Calculated properties

formula, symmetry, method, result
trigonal LiAgPuCl6, P-31c, r2SCAN+U, magnetic moment on the plutonium atom 3.91 Bohr magnetons
cubic Ti4Ir7Si6, Im-3m, DFT (r2SCAN), Re εr at 633 nm wavelength 18; ε2 at 633 nm 28
CrP2S7, C2, r2SCAN+rVV10, Js 0.096 T; spin polarization ratio at the Fermi level 100 %
monoclinic LiPa2O5, C2/c, DFT (r2SCAN), mean Bader basin volume V_Bader of Li 2.8 Å3; mean Bader basin volume V_Bader of Pa 15.4 Å3; mean Bader basin volume V_Bader of O 12.4 Å3